Calculated properties

lead palladium fluoride (PbPdF₄) (I4/mcm), holes by HSE06 with spin–orbit coupling -> Seebeck coefficient at 600 K (doping 1e+18 per cm³) 620 μV/K, Seebeck coefficient at 600 K (doping 1e+19 per cm³) 422 μV/K, Seebeck coefficient at 600 K (doping 1e+20 per cm³) 231 μV/K, Seebeck coefficient at 600 K (doping 1e+21 per cm³) 85 μV/K
intermetallic Ce₆Mg₂₃Sn (Fm3̄m), tin-119 Mössbauer spectra by r2SCAN -> isomer shift against CaSnO3 or SnO2 (Sn) 2.05 mm/s, quadrupole splitting (Sn) -0.01 mm/s, field gradient Vzz (Sn) 0.082 ×10²¹ V/m², field gradient's asymmetry (Sn) 0.12
Cl₂OSc₂ (C2/m) by r2SCAN+rVV10 -> elastic constant (C11) 41.2 GPa, elastic constant (C12) 13.0 GPa, elastic constant (C13) 15.0 GPa, elastic constant (C22) 120 GPa, elastic constant (C23) 30.3 GPa, elastic constant (C33) 105 GPa
BrPZn₂ (I4̄2d), -1.5% strain applied along the [001] axis by RS-DDH -> calculated smallest direct gap 3.046 eV
beta-gallium oxide (C2/m), point defect Agᵢ by HSE06 -> transition level above valence band (+3/+2) 0.45 eV, transition level below conduction band (+3/+2) 3.75 eV, transition level above valence band (+2/+1) 0.94 eV, transition level below conduction band (+2/+1) 3.26 eV, transition level above valence band (+1/0) 4.18 eV, transition level below conduction band (+1/0) 0.03 eV
C₁₆H₁₂N₆S₄Zn (P1̄) by r2SCAN+rVV10 -> energy above hull 187 meV/atom, cohesive energy 5.01 eV/atom, density 1.70 g/cm³
PRbSe₄Sn (P2₁/m) by r2SCAN+rVV10 -> mean Bader basin volume (Rb) 28.8 Å³, mean Bader basin volume (Sn) 23.5 Å³, mean Bader basin volume (P) 14.2 Å³, mean Bader basin volume (Se) 34.4 Å³
ClF₆K (R3̄m), +0.8% (112̄0) biaxial strain by HSE06 -> lattice constant a 5.450 Å, lattice constant c 14.99 Å, density 2.453 g/cm³, mean distance to the nearest neighbour 1.933 Å, shortest distance from K to its first shell of neighbours 3.068 Å, longest distance from K to its first shell of neighbours 3.101 Å
intermetallic LaYPd₂ (Pm) by HISS -> density of states within about 0.4 eV of the Fermi level 0.521 states/eV per atom
MgO₂₄Pt₃S₆ (R3) by r2SCAN -> bulk modulus 51 GPa
cadmium zinc selenide (Cd₂ZnSe₃) (Imm2) by a photodiode's simulation (drift-diffusion, with HSE06's gap and carriers and r2SCAN+rVV10's spectrum) (remark: for evenly absorbed light, since the calculation absorbs none) -> saturation current density 573.3 A/cm²
intermetallic TiW₃ (Immm) by r2SCAN -> magnetic moment 0.00 μB per atom
barium zirconate (BaZrO₃) (I4/mcm), biaxially strained by +3% in the (001) plane, cell otherwise fixed by PBEsol -> lowest optical phonon at the zone centre (negative if imaginary) -44.05 cm⁻¹, mean electronic relative permittivity 4.940, long-wavelength refractive index (mean over directions) 2.223, birefringence (extraordinary less ordinary index) 0.008; vs measured: unstrained BaZrO3 (Pm-3m): electronic permittivity = 4
dichromium pentoxide (Cr₂O₅) (Pmmn) by r2SCAN -> mean field temperature 396 K, Curie Weiss temperature -207 K, magnon bandwidth 248 meV, fastest magnon speed 60 km/s; vs measured: Cr2O5 (phase not stated): Curie-Weiss temperature = -140 K
monolayer Bi2Te3 on Ag(111) by r2SCAN+rVV10 -> unrelaxed work of separation 0.798 J/m², spacing 2.631 Å, work function of the contact 4.543 eV, change of vacuum level on adding the sheet -0.276 eV
barium niobium oxide (BaNb₄O₆) (P4/mmm) by r2SCAN -> nearest neighbours (Nb–O) 2.08 Å, nearest neighbours (Ba–O) 2.89 Å
Sc2Mg3Cu4 (P-3m1) by r2SCAN -> colour CIELAB (L*) 78, colour CIELAB (a*) 4, colour CIELAB (b*) 9, colour CIELAB (C*) 9
NpF5 (I4/m) by r2SCAN+rVV10 -> largest spin moment within a sphere 1.74 μB
intermetallic Ca₂Cd₃Cu₂ (C2/m) by r2SCAN -> density 5.939 g/cm³, mean distance to the nearest neighbour 2.777 Å, lattice constant a 10.28 Å, lattice constant b 4.364 Å, lattice constant c 7.448 Å, β of the conventional cell 114.3 °
strontium actinium protactinium nitride (Sr₂AcPaN₄) (P2/m) by r2SCAN -> electrons per atom (filled shells, Ac 6d) 1.5, band centre from the valence band top (filled shells, Ac 6d) -1.95 eV, electrons per atom (filled shells, Ac 5f) 0.5, band centre from the valence band top (filled shells, Ac 5f) -2.21 eV, electrons per atom (filled shells, Pa 6d) 2.1, band centre from the valence band top (filled shells, Pa 6d) -2.24 eV
Ba₂O₇Sr₂ (Pmma) by r2SCAN+rVV10 -> magnetic moment 0.00 μB per atom
intermetallic GdTmIn (P6₃/mmc) by PET-OMat-S (machine-learned potential) -> volume 28.3 Å³ per atom
bridgmanite (magnesium metasilicate), point defect N(O), 8d: 0.2, 0.55, 0.7 by r2SCAN with HSE06 band edges -> transition level above valence band (+1/0) 1.76 eV, transition level below conduction band (+1/0) 6.18 eV, transition level above valence band (0/-1) 2.85 eV, transition level below conduction band (0/-1) 5.08 eV
garnet-type Ga₃Na₃O₁₂Te₂ by r2SCAN -> shear modulus 63.6 GPa, Young's modulus 161 GPa, Poisson ratio 0.27, density 5.09 g/cm³, hydrostatic bulk modulus 114 GPa, universal anisotropy index 0.04
intermetallic FeSn₄ (P4/mmm) by r2SCAN -> plasma frequency 4.33 eV, rms Fermi velocity 6.84 ×10⁵ m/s, resistivity times mean free path 19.1 ×10⁻¹⁶ Ω m², lowest plasma frequency 4.25 eV, highest plasma frequency 4.36 eV, resistivity times mean free path along best axis 18.2 ×10⁻¹⁶ Ω m²
Pt4NiCu3 (P4/mmm) by PBEsol+DMFT -> largest lasting moment of a d shell in the paramagnet 0.424 μB, largest instantaneous moment of a d shell 1.082 μB, mass enhancement of the quasiparticles 1.324
TiAl/In₂AsP(001) metal-semiconductor junction by r2SCAN -> interface energy 0.134 J/m²
Ba₂F₂Te (I4/mmm) by r2SCAN+rVV10 (remark: without LO-TO splitting) -> highest zone-center phonon 251 cm⁻¹
orthorhombic tungsten trioxide (Pbcn), +0.5% strain applied along the [100] axis by CHGNet 0.3.0 (machine-learned potential) -> lowest optical phonon at the zone centre (negative if imaginary) 23.10 cm⁻¹
silver lead zinc sulfide (Ag₂PbZnS₄) (I4̄), (121)-oriented surface by r2SCAN+rVV10 -> surface energy 0.53 J/m²
scandium tantalum boride (ScTaB₄) (Immm) by r2SCAN -> unscreened plasma energy of free electrons 4.49 eV, least unscreened plasma energy over polarisations 4.42 eV, lowest plasmon 22.20 eV, plasmonic quality −ε1/ε2 at 633 nm 0.03, sunlight absorbed by an opaque piece 43 %, daylight through a 10 nm film 24 %
ruthenium iridium telluride (RuIrTe₄) (P2/m) by r2SCAN -> interband ε2 (3 eV) 20, interband ε2 (5 eV) 9.4